- H in Pd with 1000 ppm vacancies at 25 °C: LDA migration energy E_m 0.323 eV, trap binding energy E_b 0.201 eV, log10 of the effective Sieverts' constant in mol m⁻³ Pa^−0.5 8.34, log₁₀[Φ/(mol m⁻¹ s⁻¹ Pa^(−1/2))] -4.899